Computed values

## double perovskite Ba$_2$LuSbO$_6$
r2SCAN results
total magnetic moment per formula unit: 0.00 μB